First-principles data

Within r2SCAN+D3(BJ)-ATM, H₈NC₃Cl (space group P2₁/c) (remark: without LO-TO splitting) is found to have an ω_max(Γ) of 3136 1/cm. CoMnCrGe (space group F4̄3m) was studied in r2SCAN, where its formation enthalpy equals -0.04 eV atom⁻¹. Within r2SCAN, RuNaF₆ (space group R3̄) is found to have a basal-plane hole effective mass of 15 m₀ and an effective hole mass along the crystallographic c axis of 16 m₀. SrFe3(P2O7)2 (space group P21/c) was studied in r2SCAN+U, where its √⟨u_a²⟩ of Sr at 298 K equals 0.081 angstrom, its Sr rms displacement from equilibrium along b, ⟨u_b²⟩^(1/2), at 298 K equals 0.104 angstrom, its rms displacement of Sr along c at 298 K equals 0.086 angstrom, its √⟨u_a²⟩ of Fe at 298 K equals 0.077 angstrom, its Fe rms displacement from equilibrium along b, ⟨u_b²⟩^(1/2), at 298 K equals 0.078 angstrom and its rms displacement of Fe along c at 298 K equals 0.078 angstrom. Fe₄YbBaO₇ (space group P2₁) was studied in r2SCAN+U, where its crystal density equals 6.00 g/cm³ and its formation enthalpy with spin-orbit coupling equals -2.166 eV atom⁻¹. Within r2SCAN+U, brownmillerite-type GaMnSr₂O₅ is found to have an elastic constant C11 of 183 GPa, an elastic constant C12 of 106 GPa, an elastic constant C13 of 92.2 GPa, an elastic constant C22 of 195 GPa, an elastic constant C23 of 67.5 GPa and an elastic constant C33 of 227 GPa. Within r2SCAN, Tl₂CdCa₈ (space group C2/m) is found to have a nearest-neighbour bond length d(Ca–Tl) of 3.17 angstrom and a nearest-neighbour bond length d(Ca–Cd) of 3.30 angstrom. SrCr₂Se₄O₁₂ (space group P2/m) was studied in r2SCAN+U, where its elastic constant C11 equals 91.2 GPa, its elastic constant C12 equals 31.7 GPa, its elastic constant C13 equals 30.5 GPa, its elastic constant C22 equals 203 GPa, its elastic constant C23 equals 33.4 GPa and its elastic constant C33 equals 91.8 GPa. A neutral Se antisite on the S site (site 2 of 4) in Zn₃MgS₂Se₂ (space group P3m1) (calculated in a cell of 64 atoms) was studied in HSE06, where its computed widest band gap in the vicinity of the Fermi level equals 2.481 eV and its computed energy gap between occupied and unoccupied states equals 2.481 eV. Within r2SCAN, Au₂Pd₆Ti (space group C2/m) is found to have an average Bader volume of Ti of 9.6 Å3, an average Bader volume of Pd of 15.6 Å3 and an average Bader volume of Au of 17.8 Å3. Within PBEsol+DMFT, isoferroplatinum (Pt₃Fe) (at p = 5 GPa) (remark: not the ground state) is found to have a largest persistent d-electron local moment in the paramagnet of 2.890 Bohr magnetons and a largest instantaneous d-shell magnetic moment of 3.034 Bohr magnetons. SnNiCeH (space group Pnma) was studied in r2SCAN, where its resistivity–mean free path product along the worst axis equals 46.9 ×10⁻¹⁶ Ω m².